{"compound": "Rb₂CdP₂O₇", "space_group": "No. 14", "system": "V_P⁰, 4e site (0.25, 0.75, 0.59), under P-rich conditions", "method": "DFT (r2SCAN)", "unrelaxed formation energy [eV]": 16.08, "change of net moment [μB]": 1}
{"compound": "Ba₂Nb₅O₉ (barium niobium oxide)", "space_group": "No. 123", "system": "V_Ba⁰, Ba-rich growth conditions", "method": "DFT (r2SCAN)", "unrelaxed formation energy [eV]": 4.38, "change of net moment [μB]": 0.0}
{"compound": "Ta₄Ni₂N (tantalum nickel nitride)", "space_group": "No. 227", "system": "V_Ni⁰, Ni-rich growth conditions", "method": "DFT (r2SCAN)", "unrelaxed formation energy [eV]": 2.32, "change of net moment [μB]": 0.0}
{"compound": "Ti7TaC8", "space_group": "Fm-3m", "system": "neutral Ti vacancy, site 24d at 0 0.25 0.25, Ti-rich", "method": "DFT (r2SCAN)", "unrelaxed formation energy [eV]": 9.13, "change of net moment [μB]": 0.0}
{"compound": "MgCd3Te4", "space_group": "P-43m", "system": "neutral Cd vacancy, Cd-rich", "method": "r²SCAN+rVV10", "unrelaxed formation energy [eV]": 3.37}
{"compound": "Bi₈Se₃ (bismuth selenide)", "space_group": "No. 166", "system": "V_Se⁰, 6c site (0, 0, 0.28), under Se-rich conditions", "method": "r²SCAN+rVV10", "remark": "ends as Bi on Se's site beside a vacancy of Bi", "unrelaxed formation energy [eV]": 2.40, "change of net moment [μB]": 0.0}
{"compound": "hexagonal YPdAl", "system": "V_Al⁰, Al-rich growth conditions", "method": "DFT (r2SCAN)", "unrelaxed formation energy [eV]": 2.15, "change of net moment [μB]": 0.0}
{"compound": "1T-HfSe2", "space_group": "P-3m1", "system": "neutral Se vacancy, Se-rich", "method": "r²SCAN+rVV10", "unrelaxed formation energy [eV]": 4.33, "change of net moment [μB]": 0.0}
{"compound": "FeB-type HfSi", "space_group": "Pnma", "system": "neutral Hf vacancy, Hf-rich", "method": "DFT (r2SCAN)", "unrelaxed formation energy [eV]": 3.87}
{"compound": "Al₃TiN₄ (aluminum titanium nitride)", "space_group": "No. 221", "system": "V_N⁰, Wyckoff 3d, x = 0.5, y = 0, z = 0, nitrogen-rich growth conditions", "method": "DFT (r2SCAN)", "unrelaxed formation energy [eV]": 4.60}
{"compound": "Sr3Al2Sn2", "space_group": "Immm", "system": "neutral Sn vacancy, Sn-rich", "method": "DFT (r2SCAN)", "unrelaxed formation energy [eV]": 3.07}
{"compound": "Sr₃Sc(BO₃)₃", "space_group": "No. 148", "system": "V_Sr⁰, Sr-rich growth conditions", "method": "DFT (r2SCAN)", "unrelaxed formation energy [eV]": 10.87, "change of net moment [μB]": 2}
{"compound": "B2 IrAl", "space_group": "No. 221", "system": "V_Ir⁰, Ir-rich growth conditions", "method": "DFT (r2SCAN)", "unrelaxed formation energy [eV]": 1.55, "change of net moment [μB]": 0.0}
{"compound": "LaMgNi4", "space_group": "F-43m", "system": "neutral Mg vacancy, Mg-rich", "method": "DFT (r2SCAN)", "unrelaxed formation energy [eV]": 1.62, "change of net moment [μB]": 0.0}
{"compound": "Ba2Cu5F14", "space_group": "C2/c", "system": "neutral Ba vacancy, Ba-rich", "method": "DFT (r2SCAN)", "unrelaxed formation energy [eV]": 12.12}
{"compound": "B19 WIr", "system": "V_W⁰, W-rich growth conditions", "method": "DFT (r2SCAN)", "unrelaxed formation energy [eV]": 3.64, "change of net moment [μB]": 0.0}
{"compound": "Heusler YAu₂In", "system": "V_In⁰, In-rich growth conditions", "method": "DFT (r2SCAN)", "remark": "ends as Au on In's site beside a vacancy of Au", "unrelaxed formation energy [eV]": 1.82}
{"compound": "tri-α-PbO2-type zinc tantalate", "system": "V_O⁰, lattice site 8d, (x, y, z) = (0.22, 0.46, 0.57), μ_O at the O-rich limit", "method": "DFT (r2SCAN)", "unrelaxed formation energy [eV]": 6.23, "change of net moment [μB]": 0.0}
{"compound": "2H-YCuO₂", "system": "V_O⁰, O-rich growth conditions", "method": "DFT (r2SCAN)", "unrelaxed formation energy [eV]": 6.02, "change of net moment [μB]": 0.0}
{"compound": "Rh-In compound RhIn₂", "space_group": "No. 123", "system": "V_In⁰, In-rich growth conditions", "method": "DFT (r2SCAN)", "unrelaxed formation energy [eV]": 1.60, "change of net moment [μB]": 0.0}
{"compound": "Cr₅B₂P", "space_group": "No. 140", "system": "V_P⁰, P-rich growth conditions", "method": "DFT (r2SCAN)", "unrelaxed formation energy [eV]": 4.53}
{"compound": "Sc₂VIr₅B₂ (scandium vanadium iridium boride)", "space_group": "No. 127", "system": "v_Ir⁰, 2c site (0, 0.5, 0.5), under Ir-rich conditions", "method": "DFT (r2SCAN)", "unrelaxed formation energy [eV]": 2.26, "change of net moment [μB]": 0.0}
{"compound": "inverse spinel Zn2SnO4", "space_group": "Imma", "system": "neutral Zn vacancy, site 4c at 0.25 0.25 0.25, Zn-rich", "method": "DFT (r2SCAN)", "unrelaxed formation energy [eV]": 6.91}
{"compound": "SrAl2O(BO3)2", "space_group": "R-3c", "system": "neutral O vacancy, site 6a at 0 0 0.25, O-rich", "method": "DFT (r2SCAN)", "unrelaxed formation energy [eV]": 6.58, "change of net moment [μB]": 0.0}
{"compound": "MgCN2", "space_group": "R-3m", "system": "neutral Mg vacancy, Mg-rich", "method": "DFT (r2SCAN)", "unrelaxed formation energy [eV]": 8.19}
{"compound": "Zr-Ni-In compound ZrNi₄In", "space_group": "No. 216", "system": "V_Zr⁰, Zr-rich growth conditions", "method": "DFT (r2SCAN)", "unrelaxed formation energy [eV]": 3.47}
{"compound": "Ta2V3Si", "space_group": "P63/mmc", "system": "neutral Ta vacancy, Ta-rich", "method": "DFT (r2SCAN)", "unrelaxed formation energy [eV]": 4.82}
{"compound": "Zr2InC MAX phase", "space_group": "P63/mmc", "system": "neutral In vacancy, In-rich", "method": "DFT (r2SCAN)", "unrelaxed formation energy [eV]": 2.89, "change of net moment [μB]": 0.0}
{"compound": "CoP", "space_group": "Pnma", "system": "neutral Co vacancy, Co-rich", "method": "DFT (r2SCAN)", "unrelaxed formation energy [eV]": 1.72, "change of net moment [μB]": -2}
{"compound": "MgCo₆P₄ (magnesium cobalt phosphide)", "space_group": "No. 187", "system": "V_P⁰, 3k site at (0.81, 0.19, 0.5), P-rich conditions", "method": "DFT (r2SCAN)", "unrelaxed formation energy [eV]": 3.50, "change of net moment [μB]": -1.6}
{"compound": "wurtzite gallium monoarsenide", "space_group": "No. 186", "system": "V_As⁰, As-rich growth conditions", "method": "DFT (r2SCAN)", "unrelaxed formation energy [eV]": 4.02}
{"compound": "Ti₇NbN₈ (titanium niobium nitride)", "space_group": "No. 225", "system": "V_Nb⁰, Nb-rich growth conditions", "method": "DFT (r2SCAN)", "unrelaxed formation energy [eV]": 2.21, "change of net moment [μB]": 0.0}